{"formula": "SnVS3Se", "sg": "P3m1", "xc": "PBEsol+DMFT", "Sommerfeld parameter γ [mJ/(mol K²)]": 16.656}
{"formula": "NbMn6Ge6", "sg": "P6/mmm", "xc": "r2SCAN", "energy above the convex hull [meV/atom]": 30, "cohesive energy of the solid [eV atom⁻¹]": 3.96, "DOS(E_F) [per eV per atom]": 0.24, "Sommerfeld constant without mass enhancement [mJ/(mol K²)]": 7.4, "density [g/cm³]": 7.88}
{"formula": "MnSbSe2Br", "sg": "Pnma", "xc": "r2SCAN+rVV10", "S_vib(50 K) [J/(mol K)]": 33.0, "S_vib(100 K) [J/(mol K)]": 86.0, "S_vib(200 K) [J/(mol K)]": 160.0, "S_vib(298 K) [J/(mol K)]": 207.5, "S_vib(600 K) [J/(mol K)]": 293.0, "S_vib(1000 K) [J/(mol K)]": 356.5}
{"formula": "MgIn5Se8", "sg": "F-43m", "xc": "r2SCAN+rVV10", "energy above the convex hull [meV/atom]": 32, "cohesive energy of the solid [eV atom⁻¹]": 3.38, "DOS(E_F) [per eV per atom]": 0.20, "Sommerfeld constant without mass enhancement [mJ/(mol K²)]": 6.6, "density [g/cm³]": 5.53}
{"formula": "CoRh4CuGa2", "sg": "P4/mmm", "xc": "r2SCAN", "energy above the convex hull [meV/atom]": 27, "cohesive energy of the solid [eV atom⁻¹]": 4.91, "DOS(E_F) [per eV per atom]": 0.46, "Sommerfeld constant without mass enhancement [mJ/(mol K²)]": 8.64, "density [g/cm³]": 10.66}
{"formula": "BaEuAu2", "sg": "Pmn2_1", "xc": "r2SCAN", "energy above the convex hull [meV/atom]": 14, "cohesive energy of the solid [eV atom⁻¹]": 3.58, "DOS(E_F) [per eV per atom]": 0.66, "Sommerfeld constant without mass enhancement [mJ/(mol K²)]": 6.24, "density [g/cm³]": 9.40, "heat of formation with spin-orbit effects included [eV atom⁻¹]": -0.815}
{"formula": "Ho5CoSb2", "sg": "Pnma", "xc": "r2SCAN+rVV10", "energy above the convex hull [meV/atom]": 0.0, "DOS(E_F) [per eV per atom]": 0.55, "Sommerfeld constant without mass enhancement [mJ/(mol K²)]": 10.24, "density [g/cm³]": 9.24, "net magnetic moment excluding 4f moments [μB per formula unit]": 0.20}
{"formula": "zirconium monoxide (ZrO)", "sg": "C2/m", "xc": "a learned potential, harmonic, on a structure that the potential relaxed and DFT didn't", "edge ratio ν_high/ν_low of the lowest-lying vibrational band gap predicted by an ML potential (1 for a gapless spectrum)": 1.08, "zero-point energy from a machine-learned potential [meV/atom]": 56.7, "vibrational entropy at 298 K from a machine-learning potential [J/(mol K)]": 42.4}
{"formula": "Fe2Ni6Ir", "sg": "C2/m", "xc": "r2SCAN", "energy above the convex hull [meV/atom]": 53, "cohesive energy of the solid [eV atom⁻¹]": 4.99, "DOS(E_F) [per eV per atom]": 0.78, "Sommerfeld constant without mass enhancement [mJ/(mol K²)]": 16.47, "density [g/cm³]": 10.66, "heat of formation with spin-orbit effects included [eV atom⁻¹]": -0.065}
{"formula": "NaSr3SbO6", "sg": "R-3c", "xc": "r2SCAN", "molar heat capacity at constant volume at 50 K [J/(mol K)]": 40, "molar heat capacity at constant volume at 100 K [J/(mol K)]": 108, "molar heat capacity at constant volume at 200 K [J/(mol K)]": 189, "molar heat capacity at constant volume at 298 K [J/(mol K)]": 227, "molar heat capacity at constant volume at 600 K [J/(mol K)]": 261, "molar heat capacity at constant volume at 1000 K [J/(mol K)]": 270}
{"formula": "Sc2Nb3Si3", "sg": "Amm2", "xc": "r2SCAN", "energy above the convex hull [meV/atom]": 25, "cohesive energy of the solid [eV atom⁻¹]": 5.91, "DOS(E_F) [per eV per atom]": 0.39, "Sommerfeld constant without mass enhancement [mJ/(mol K²)]": 7.28, "density [g/cm³]": 5.43}
{"formula": "Mn2Al", "sg": "I4/mmm", "xc": "PBEsol+DMFT", "Sommerfeld parameter γ [mJ/(mol K²)]": 8.967}
{"formula": "Sc2Mg3Zn3", "sg": "R3m", "xc": "r2SCAN", "energy above the convex hull [meV/atom]": 23, "cohesive energy of the solid [eV atom⁻¹]": 2.44, "DOS(E_F) [per eV per atom]": 0.37, "Sommerfeld constant without mass enhancement [mJ/(mol K²)]": 6.88, "density [g/cm³]": 4.02}
{"formula": "compound PtBi2", "xc": "r2SCAN", "volume change on formation from the elements [%]": -11.41, "heat of formation (ΔH_form) [kJ/mol]": -79.95, "E_hull (compound itself excluded from the hull) [kJ/mol]": -26.34, "E [GPa]": 96.900, "volume modulus of elasticity [GPa]": 90.3, "polycrystalline shear modulus [GPa]": 36.7}
{"formula": "Ca2RhIr3Ge4", "sg": "P-4m2", "xc": "r2SCAN", "energy above the convex hull [meV/atom]": 44, "cohesive energy of the solid [eV atom⁻¹]": 5.38, "DOS(E_F) [per eV per atom]": 0.41, "Sommerfeld constant without mass enhancement [mJ/(mol K²)]": 9.8, "density [g/cm³]": 9.72, "heat of formation with spin-orbit effects included [eV atom⁻¹]": -0.717}
{"formula": "SrPdAs", "sg": "P-6m2", "xc": "r2SCAN", "energy above the convex hull [meV/atom]": 0.0, "cohesive energy of the solid [eV atom⁻¹]": 4.00, "DOS(E_F) [per eV per atom]": 0.52, "Sommerfeld constant without mass enhancement [mJ/(mol K²)]": 3.69, "density [g/cm³]": 6.28}
{"formula": "Ba2CaWN4", "sg": "Fddd", "xc": "r2SCAN", "S_vib(50 K) [J/(mol K)]": 29.6, "S_vib(100 K) [J/(mol K)]": 80.8, "S_vib(200 K) [J/(mol K)]": 163.2, "S_vib(298 K) [J/(mol K)]": 224.0, "S_vib(600 K) [J/(mol K)]": 347.2, "S_vib(1000 K) [J/(mol K)]": 444.8}
{"formula": "LiCuO", "sg": "I4/mmm", "xc": "r2SCAN, harmonic", "edge wavenumber ratio ν_high/ν_low for the first gap in the r2SCAN lattice vibration spectrum (1 in the absence of a gap)": 1.06, "DFT-r2SCAN zero point energy [meV/atom]": 64.0, "vibrational entropy S_vib at 298 K (r2SCAN) [J/(mol K)]": 61.8}
{"formula": "ScRhIn5", "sg": "P4/mmm", "xc": "PBEsol+DMFT", "Sommerfeld parameter γ [mJ/(mol K²)]": 5.614}
{"formula": "MoPd2Cu", "sg": "P4/mmm", "xc": "r2SCAN", "energy above the convex hull [meV/atom]": 23, "cohesive energy of the solid [eV atom⁻¹]": 4.50, "DOS(E_F) [per eV per atom]": 0.52, "Sommerfeld constant without mass enhancement [mJ/(mol K²)]": 4.92, "density [g/cm³]": 10.97}
{"formula": "Pd3CoPtNi7", "sg": "Pmm2", "xc": "PBEsol+DMFT", "Sommerfeld parameter γ [mJ/(mol K²)]": 224.8}
{"formula": "IrIn2Sn", "sg": "Cmcm", "xc": "r2SCAN", "energy above the convex hull [meV/atom]": 124, "cohesive energy of the solid [eV atom⁻¹]": 3.96, "DOS(E_F) [per eV per atom]": 0.33, "Sommerfeld constant without mass enhancement [mJ/(mol K²)]": 3.12, "density [g/cm³]": 10.6, "heat of formation with spin-orbit effects included [eV atom⁻¹]": -0.154}
{"formula": "SrGaSn5", "sg": "P3m1", "xc": "PET-MAD, harmonic, at constant volume, on a structure that the potential relaxed and DFT didn't", "constant-volume heat capacity C_V at 298 K (MLIP, harmonic approximation) [J/(mol K)]": 168.7}
{"formula": "Ni3Pt4Cu", "sg": "P4/mmm", "case": "at 2.5 GPa", "xc": "PBEsol+DMFT", "Sommerfeld parameter γ [mJ/(mol K²)]": 51.032}